According to DFT (r2SCAN), the Zr(La)–V(La) center in hexagonal lanthanum oxide in P-3m1, No. 164 (remark: the host may rearrange around Zr_La–v_La(+1); the host may rearrange around v_La(0)) has an Eb (Zr(La) (q = +1) + V(La) (q = 0) ⇌ (Zr(La)–V(La)) (q = +1), positive means attraction) of 0.57 eV. According to DFT (r2SCAN), the Si(Hf)–F(i) center in monoclinic hafnium oxide (remark: Si_Hf–F_i can rearrange into a lower defect; F_i can rearrange into a lower defect) has an Eb (Si(Hf) (q = 0) + F(i) (q = -1) ⇌ (Si(Hf)–F(i)) (q = -1), positive means attraction) of 0.71 eV. According to DFT (r2SCAN), the Mn(Ga)–N(i) center in wurtzite gallium nitride in P6_3mc, No. 186 has an Eb (Mn(Ga) (q = +1) + N(i) (q = +1) ⇌ (Mn(Ga)–N(i)) (q = +2), positive means attraction) of 1.00 eV, an Eb (Mn(Ga) (q = 0) + N(i) (q = +1) ⇌ (Mn(Ga)–N(i)) (q = +1), positive means attraction) of 1.44 eV, an Eb (Mn(Ga) (q = -1) + N(i) (q = +1) ⇌ (Mn(Ga)–N(i)) (q = 0), positive means attraction) of 2.18 eV and an Eb (Mn(Ga) (q = -1) + N(i) (q = 0) ⇌ (Mn(Ga)–N(i)) (q = -1), positive means attraction) of 1.56 eV. At the hybrid DFT (HSE06) level, the N(O)–V(Mg) center in B1 magnesium oxide (remark: N_O–v_Mg can rearrange into a lower defect) shows an Eb (N(O) (q = +1) + V(Mg) (q = 0) ⇌ (N(O)–V(Mg)) (q = +1), positive means attraction) of 3.70 eV, an Eb (N(O) (q = +1) + V(Mg) (q = -2) ⇌ (N(O)–V(Mg)) (q = -1), positive means attraction) of 1.49 eV, an Eb (N(O) (q = 0) + V(Mg) (q = -2) ⇌ (N(O)–V(Mg)) (q = -2), positive means attraction) of 0.31 eV and an Eb (N(O) (q = -1) + V(Mg) (q = -2) ⇌ (N(O)–V(Mg)) (q = -3), positive means attraction) of -1.63 eV. At the hybrid DFT (HSE06) level, the V(Zn)–V(Zn) center in zincite (zinc oxide) (remark: v_Zn–v_Zn(-4) may not be converged) shows an Eb (V(Zn) (q = -2) + V(Zn) (q = -2) ⇌ (V(Zn)–V(Zn)) (q = -4), positive means attraction) of -1.41 eV. At the hybrid DFT (HSE06) level, the Al(Ge)–F(O) center in α-quartz germanium dioxide (remark: Al_Ge–F_O(-2) is lower with its parts further apart) shows an Eb (Al(Ge) (q = -1) + F(O) (q = -1) ⇌ (Al(Ge)–F(O)) (q = -2), positive means attraction) of -0.89 eV. At the PBE0 level, Zn on Al's site next to Zn on Al's site in α-Al2O3 in R-3c shows an Eb (Zn(Al) (q = +1) + Zn(Al) (q = +1) ⇌ (Zn(Al)–Zn(Al)) (q = +2), positive means attraction) of -0.07 eV, an Eb (Zn(Al) (q = 0) + Zn(Al) (q = +1) ⇌ (Zn(Al)–Zn(Al)) (q = +1), positive means attraction) of 0.24 eV, an Eb (Zn(Al) (q = 0) + Zn(Al) (q = 0) ⇌ (Zn(Al)–Zn(Al)) (q = 0), positive means attraction) of 0.26 eV, an Eb (Zn(Al) (q = -1) + Zn(Al) (q = 0) ⇌ (Zn(Al)–Zn(Al)) (q = -1), positive means attraction) of 0.25 eV and an Eb (Zn(Al) (q = -1) + Zn(Al) (q = -1) ⇌ (Zn(Al)–Zn(Al)) (q = -2), positive means attraction) of -0.46 eV.